Y8Sn3AsTe4 (space group R-3m, no. 166)
functional: r²SCAN+rVV10
band centre from the Fermi level (filled shells, As 4s): -11.07 eV
electrons per atom (filled shells, As 4p): 4.0
band centre from the Fermi level (filled shells, As 4p): -3.00 eV
electrons per atom (filled shells, Te 5s): 1.7
band centre from the Fermi level (filled shells, Te 5s): -12.30 eV
electrons per atom (filled shells, Te 5p): 4.6

CaGa2Bi2 (space group R-3m, no. 166)
functional: r²SCAN+rVV10
band centre from the Fermi level (filled shells, Bi 6p): -2.88 eV

Y6AuP2Se3 (space group C2/m, no. 12)
functional: DFT-r2SCAN
band centre from the Fermi level (filled shells, Se 4p): -4.59 eV

PbCr5S8 (space group C2/m, no. 12)
functional: DFT-r2SCAN
band centre from the Fermi level (filled shells, S 3p): -4.32 eV

La8Bi4AsTe3 (space group R-3m)
functional: r²SCAN+rVV10
band centre from the Fermi level (filled shells, Bi 6p): -2.23 eV
electrons per atom (filled shells, As 4s): 1.5
band centre from the Fermi level (filled shells, As 4s): -10.51 eV
electrons per atom (filled shells, As 4p): 3.9
band centre from the Fermi level (filled shells, As 4p): -2.60 eV
electrons per atom (filled shells, Te 5s): 1.6

LaSb (space group P4/mmm, no. 123)
functional: r²SCAN+rVV10
band centre from the Fermi level (filled shells, Sb 5p): -2.51 eV

InNb6S8 (space group P-3, no. 147)
functional: DFT-r2SCAN
band centre from the Fermi level (filled shells, S 3p): -4.58 eV

EuNi2SiP (space group I4mm)
functional: DFT-r2SCAN
band centre from the Fermi level (filled shells, Si 3p): -3.62 eV
electrons per atom (filled shells, P 3p): 3.7
band centre from the Fermi level (filled shells, P 3p): -4.40 eV